Cs2KAu3Br6 [C2/m]
functional: HSE06 hybrid DFT
unit cell volume (24 atoms): 1288 Å³

CsLaCdCl6 [P312]
functional: DFT (PBEsol)
unit cell volume: 323.4 Å³
number of formula units Z: 1

BaPb3 [Pm-3m]
functional: DFT (PBEsol)
unit cell volume (4 atoms): 126.7 Å³
volume per atom: 31.68 Å³

WC-type RuB
functional: PET-OMat-S (machine-learned potential)
unit cell volume (Z = 1): 20.29 Å³